crystal	space group	theory	remark	magnetic moment [μB/formula unit]
Ba2CoNbO6	#127	r2SCAN+U	-	0.00
Ag3Co3Sn2	P4mm	GGA-PBEsol	another spin order may be lower	3.71